Compound	Symmetry	Case	Method	Remark	Result
spinel CdSc$_{2}$S$_{4}$	-	carriers: electrons	PBEsol, with the gap widened to HSE06's	-	optical dielectric constant ε$_{∞}$ with the gap opened to match HSE06 6.2; static dielectric constant ε$_{0}$ with a scissor correction to the HSE06 gap 16.0
(111)-oriented TiSi contact on (001)-oriented silicon, with arsenic substituted for silicon at the interface	-	sheet concentration of 1.12×10¹⁴ atoms/cm²	r2SCAN meta-GGA	an idealized interface; this method failed its lab check	electron Schottky barrier height 0.37 eV; SBH for holes 0.41 eV
SeS	P1	-	r²SCAN+SOC	-	equilibrium electron-hole pair density of the undoped crystal at 900 K 1.4e+16 per cm³
Sr$_{2}$TaNbO$_{7}$ (strontium tantalum niobium oxide)	Cm	-	MACE-MPA-0+D3(BJ) (machine-learned potential)	-	volume 18.1 Å^3/atom
Rb$_{2}$LiSbS$_{4}$	Fddd	-	r²SCAN+rVV10	-	E$_{hull}$ 49 meV atom⁻¹; cohesive energy per atom 3.30 eV/atom; ρ 3.02 g/cm3; SOC-corrected formation energy -1.002 eV/atom
intermetallic YRh$_{4}$Sn$_{3}$	R$\bar{3}$m	-	r2SCAN meta-GGA	-	ħω_p 4.17 eV; rms electron group velocity at E$_{F}$ 5.38 ×10⁵ m/s; ρλ 16.3 ×10⁻¹⁶ Ω m²; minimum plasma frequency 3.18 eV; ω$_{p}$,max 4.58 eV; resistivity scaling figure of merit ρλ for the best axis 13.5 ×10⁻¹⁶ Ω m²
NbSeSCl$_{2}$	C2/m	wavelength: 355, thickness: 2000, diameter: 80, bias: 5, gap: HSE06, bands: semilocal	AMSET (on r²SCAN's bands)	-	photodiode electron mobility μ$_{n}$ 28.9 cm²/Vs; μ$_{p}$ in the photodiode 11.2 cm²/Vs
Y5Au2Si2	Cmce	(401) surface	r2SCAN meta-GGA	-	surface energy per unit area 1.24 J/m^2
ordered Sn$_{0.5}$Si$_{0.5}$PbO$_{4}$	Cmmm	-	r2SCAN meta-GGA	-	lowest zone-center optical phonon frequency (negative if imaginary) 62.09 cm-1; directionally averaged lattice thermal conductivity κ$_{L}$ at 300 K 12.62 W/(m K); direction-averaged lattice contribution to the thermal conductivity at 300 K with every element isotopically pure 12.69 W/(m K)
HfGeS4	Cmc21	-	r²SCAN+rVV10	-	stiffness matrix element C$_{11}$ 141 GPa; stiffness matrix element C$_{12}$ 16.0 GPa; stiffness matrix element C$_{13}$ 16.3 GPa; stiffness matrix element C$_{22}$ 31.9 GPa; stiffness matrix element C$_{23}$ 17.4 GPa; stiffness matrix element C$_{33}$ 77.5 GPa
Rb$_{4}$In$_{2}$S$_{5}$ (rubidium indium sulfide)	P$\bar{1}$	-	r²SCAN+rVV10	-	E$_{hull}$ 1 meV atom⁻¹; cohesive energy per atom 3.42 eV/atom; ρ 3.55 g/cm3
ordered Mg$_{0.5}$Cd$_{0.5}$Y$_{3}$Al$_{2}$	P4/mmm	SL with (m, n) = (2, 2)	r2SCAN meta-GGA	-	density of states N(E) averaged over approximately E$_{F}$ ± 0.4 eV 0.514 states/eV per atom
Ag$_{2}$GeTe$_{2}$S	Cmc2$_{1}$	holes	HSE06+SOC	-	thermopower S with 1e+18 carriers/cm³ at 900 K -43 μV/K; thermopower S with 1e+19 carriers/cm³ at 900 K 430 μV/K; thermopower S with 1e+20 carriers/cm³ at 900 K 295 μV/K; thermopower S with 1e+21 carriers/cm³ at 900 K 119 μV/K
intermetallic Rh$_{2}$Zn$_{5}$Ga	Pbam	-	r2SCAN meta-GGA	-	bulk resistivity times mean free path along the axis where the product is largest 12.8 ×10⁻¹⁶ Ω m²
Mg$_{2}$GaPN$_{4}$	Pmn2$_{1}$	at 300 kelvin	r2SCAN meta-GGA	-	phonon frequency below which 50% of the heat is carried for a grain size of 100 nm 133 cm-1; phonon frequency below which 90% of the heat is carried for a grain size of 100 nm 309 cm-1
intermetallic MnPt$_{2}$Cu	P4/mmm	-	r2SCAN meta-GGA	-	bulk elastic modulus 194 GPa
RbAuSiS$_{3}$	C2/m	-	r²SCAN+rVV10 shifted to the HSE06 gap	-	refractive index extrapolated to infinite wavelength 2.13; high-frequency dielectric constant 4.54; refractive index at 589 nm 2.22; long-wavelength birefringence 0.251; Δn(589 nm) 0.289; V$_{d}$ 16
intermetallic Sr$_{2}$Pd$_{3}$ZnAl$_{4}$	P$\bar{4}$m2	-	r2SCAN meta-GGA	metallic, and in good metals electrons carry most of the heat	Pugh ratio (K/G) 3.87; longitudinal elastic wave velocity (v$_{l}$) 4.42 km s⁻¹; transverse elastic wave velocity v$_{t}$ 1.94 km s⁻¹; average speed of sound 2.19 km s⁻¹; θ$_{Debye}$ 239 K; minimum lattice contribution to the thermal conductivity 0.62 W/(m K)
LiLuNiGe	F-43m	Mg substituting for Li, 1 in 8	r2SCAN meta-GGA	doubtful	net μ$_{spin}$ per cell 0.466 μB; largest local spin magnetic moment μ$_{spin}$ 0.043 μB
Ba$_{3}$Al$_{3}$Si$_{2}$ (barium aluminum silicide)	Cmcm	-	r2SCAN meta-GGA	-	ΔH$_{f}$ -0.39 eV/atom
intermetallic CrFeNi	I4mm	-	r²SCAN+SOC	-	Ni orbital moment for magnetization along the a axis 0.014 μB
intermetallic SrPt$_{5}$Au$_{7}$	Imm2	-	r2SCAN meta-GGA	-	⟨V$_{Bader}$⟩(Sr) 17.1 Å3; ⟨V$_{Bader}$⟩(Pt) 17.6 Å3; ⟨V$_{Bader}$⟩(Au) 19.1 Å3
MgTe$_{6}$O$_{13}$	R$\bar{3}$	at 300 kelvin	r2SCAN meta-GGA	-	frequency at 50% cumulative lattice thermal conductivity 33 cm-1; frequency at 90% cumulative lattice thermal conductivity 117 cm-1
FeSi-type PtAl	-	-	r2SCAN meta-GGA	-	average energy of the filled Pt d states -3.98 eV